When Gd3In5O12 (P31m) is calculated with HSE, the computed minimum vertical gap between the valence and conduction bands is 2.80 eV. When La₂InSn₈ (P4/mmm) is calculated with r²SCAN, the compression modulus is 49 GPa. When NbAu₂(10-10) [P6/mmm] deposited on PtS(112) [P4₂/mmc] is calculated with r2SCAN+rVV10, the minimum interfacial distance is 2.42 Å and the interface dipole is -1.08 eV. When Sr₂Cu₂US₅ (C2/m) is calculated with r2SCAN shifted to the HSE06 gap, the n(0) is 2.54, the high-frequency dielectric constant ε_∞ is 6.46, the RI at 589 nm is 2.62, the long-wavelength Δn is 0.200, the optical birefringence at 589 nm is 0.333 and the threshold energy for direct absorption of 1 per micrometer is 1.81 eV. We ran PET-OMat-S (machine-learned potential) on InGa₆As₅Sb₂ (Imm2) (at p = 4.5 GPa) and found that its mean atomic volume is 24 Å³ per atom. We ran r²SCAN on Mg₃Pd₂₀Si₆ (Fm-3m) and found that its formation energy is -0.7 eV/atom. We ran r²SCAN on NpSi (Cmcm) and found that its 6d orbital population per Np atom (occupied states) is 2.5, its barycentre of the filled part of the Np 6d band referenced to the Fermi energy is -2.40 eV, its 5f orbital population per Np atom (occupied states) is 4.1, its barycentre of the filled part of the Np 5f band referenced to the Fermi energy is -0.94 eV, its 3p orbital population per Si atom (occupied states) is 2.6 and its barycentre of the filled part of the Si 3p band referenced to the Fermi energy is -2.86 eV. When InBrF (C2/m) is calculated with r2SCAN + spin-orbit coupling, the SOC-induced valence-band spin splitting is 0.00 meV, the linear-in-k valence-band spin-splitting parameter is 0.00 eV Å, the magnitude of the conduction-band spin splitting is 0.00 meV and the conduction-band spin-splitting coefficient α is 0.00 eV Å. When Al₇O₃(PO₄)₅ (C2) is calculated with r²SCAN, the compression modulus is 43 GPa. We ran r2SCAN+rVV10 on InSiS₃ (P-31m) and found that its crystallographic density D_x is 3.64 g/cm³, its E_compound − E_competing phases is -1 meV/atom and its cohesive energy is 4.06 eV/atom. We ran derived from AMSET without the carriers' screening of phonons (r2SCAN's bands fitted to HSE06's, with spin-orbit coupling), and from the phonons' Boltzmann equation (r2SCAN) on ordered Mg₀.₂₅Zn₀.₇₅Se (I-42m) and found that its peak n-type ZT at 900 K with the lattice thermal conductivity scaled from 300 K is 0.109. When Beᵢ in VMoC (P3m1) is calculated with r²SCAN (remark: with one C atom pushed out of its site, with the framework broken), the interstitial beryllium binding energy is -1.45 eV. When Ba₃Te₂S (P-3m1) is calculated with HSE, the high-frequency dielectric constant ε_∞ is 5.02, the refractive index (RI) is 2.24, the double refraction is 0.009, the normal-incidence reflectivity from ε_∞ is 0.146 and the α_e is 32.3 Å³ per formula unit. When LaMg(111) [Pm-3m] on top of BaMg₂Sb₂(0001) [P-3m1] is calculated with r2SCAN+rVV10 with HSE06 band edges (remark: this method failed a lab check: a barrier's change between two metals on one substrate), the Schottky barrier Φ_n is 0.22 eV and the Schottky barrier Φ_p is 0.94 eV. We ran r2SCAN+rVV10 shifted to the HSE06 gap on C₈H₈Cl₂O₄S (P-1) and found that its refractive index at 589 nm in a direction 37° from the a axis is 1.67, its real part of the refractive index at 589 nm with the electric field 36° off the b axis is 1.76 and its principal index of refraction at λ = 589 nm with vibration direction 40° from c is 1.77. We ran r²SCAN on LiSr₂Be(B₂O₅)(BO₃) (P2₁/c) and found that its electron m* at 5° relative to [101] is 0.52 mₑ, its electron effective mass along the b axis is 0.57 mₑ and its electron m* at 18° relative to [10−1] is 0.64 mₑ.